Simulation summary

- InBP2 [R3m]: LDA cell volume (hexagonal axes, 12 atoms) 210.7 Å³
- tetragonal At3Ba4ClH4 [I4mm]: r²SCAN cell volume (24 atoms) 719.9 Å³
- trigonal GaInN2 [P3m1]: PET-OMat-S (machine-learned potential) cell volume 111.2 Å³, number of atoms in the cell 8
- tetragonal As6Mn4Rh2Sr3 [I4/mmm]: r²SCAN cell volume 636.3 Å³, number of atoms in the cell 30
- tetragonal Co2Rh [P4/nmm]: PET-OMat-S (machine-learned potential) cell volume 72.23 Å³, number of atoms in the cell 6, volume per atom 12.04 Å³
- orthorhombic B4MoZn [Immm]: r²SCAN cell volume 106.1 Å³, number of formula units Z 2, volume per atom 8.842 Å³
- rhombohedral GeN3Sr3 [R-3]: PBEsol cell volume (hexagonal axes) 778.9 Å³, number of formula units Z 6
- NbIrCu4 [F-43m]: MACE-MPA-0 (machine-learned potential) cell volume 308.8 Å³, number of formula units Z 4, volume per atom 12.87 Å³